CuAu-ordered GaAlN2
functional: r2SCAN
longitudinal piezoelectric e constant maximised over direction: 0.50 C/m2
maximum longitudinal piezoelectric strain coefficient: 1.4 pC/N
maximum shear piezoelectric response d_shear: 2.6 pC/N
magnitude of the hydrostatic piezoelectric strain constant: 0.0 pC/N
longitudinal g_max: 17.7 mV m/N
largest electromechanical coupling k_t²: 0.7 %

SrNb2V2O11 [Cc]
functional: r2SCAN
density: 3.89 g cm⁻³
E_compound − E_competing phases: -3 meV per atom
cohesive energy: 6.32 eV atom⁻¹

Pd2NiIn (111) surface [No. 225], no spin
functional: PBEsol
E_surf: 1.7 J m⁻²

LaNiAl4Ge2 [No. 166]
functional: r2SCAN
ρλ along the worst axis: 63.4 ×10⁻¹⁶ Ω m²

Tl3PbCl5 [No. 76]
functional: r²SCAN+rVV10
effective hole mass parallel to the ab plane: 3.9 m0
hole effective mass along the c axis: 1.5 m0

Ti3Si [No. 86], at 300 K
functional: r2SCAN
remark: metallic, and in good metals electrons carry most of the heat; the lattice part leaves out scattering by electrons, so may be too high
κL ∥ a (within one 100 nm grain): 4.2 W/m·K
κL along b in a single 100 nm grain: 4.2 W/m·K
κL along c in a single 100 nm grain: 6.4 W/m·K

Te2SeO7 [No. 31], fluorine substituting for oxygen (FO), site 2a at 0 0.1 0.13
functional: HSE06
(−1/+1) thermodynamic transition level above the valence band edge: 1.64 eV
(−1/+1) thermodynamic transition level below the conduction band edge: 2.91 eV

Ba4(CN2)N2 [No. 62]
functional: r2SCAN
energy above hull (E_hull): 0.0 meV per atom
cohesive energy: 4.65 eV atom⁻¹
density: 5.18 g cm⁻³

La3Pd2Cu9 [Immm]
functional: r2SCAN
bare plasma frequency ωpl: 3.49 eV
√⟨v_F²⟩: 4.54 ×10⁵ m/s
ρλ: 19.7 ×10⁻¹⁶ Ω m²
lowest plasma frequency ωp: 2.77 eV
ωp,max: 4.48 eV
resistivity scaling figure of merit ρλ for the best axis: 12.7 ×10⁻¹⁶ Ω m²

Ru2Si(001)/Ca3WO6(001) Schottky contact, lattice match 2
functional: r²SCAN+rVV10 with HSE06 band edges
remark: this method failed a lab check: a barrier's change between two metals on one substrate
Schottky barrier Φn: 0.693 eV
Schottky barrier Φp: 3.93 eV

Mo2Pt [C2/m]
functional: r2SCAN
reflectance at a wavelength of 450 nm: 61 %
reflectance at a wavelength of 550 nm: 63 %
reflectance at a wavelength of 633 nm: 65 %
reflectance at a wavelength of 650 nm: 65 %

Zr4SnSb7 [No. 6], Mössbauer signal from 121Sb nuclei
functional: r2SCAN
mean IS (vs. InSb): 0.08 mm/s

a-AsSbTeSe (atomic ratio As:Sb:Te:Se = 28:6:52:14)
functional: r²SCAN+rVV10
remark: a learned potential made the glass; this method failed its lab check; its conductivities tend to be low
Allen–Feldman thermal conductivity κAF at T = 600 K: 0.136 W/m·K

LaAl(PO4)2 [No. 147]
functional: r2SCAN
rms displacement of La along c at 298 K: 0.065 Å
√⟨u_⊥c²⟩ of La at 298 K: 0.105 Å
rms displacement of Al along c at 298 K: 0.064 Å
√⟨u_⊥c²⟩ of Al at 298 K: 0.065 Å
rms displacement of P along c at 298 K: 0.066 Å
√⟨u_⊥c²⟩ of P at 298 K: 0.061 Å

Sr3CaHf4O12 [No. 6], oxygen vacancy defect (VO), site 1b at 0.07 0.5 0.51
functional: r²SCAN with HSE06 band edges
remark: further charges may be stable
spectral width of the emission at T = 300 K (h⁺ capture, initial q = +1): 0.61 eV

SrCa4La [No. 123]
functional: r2SCAN
lanthanum 5d occupation number per atom: 2.7
normalized first moment of the occupied La 5d projected density of states about EF: -0.77 eV
lanthanum 4f occupation number per atom: 0.1
normalized first moment of the occupied La 4f projected density of states about EF: -0.41 eV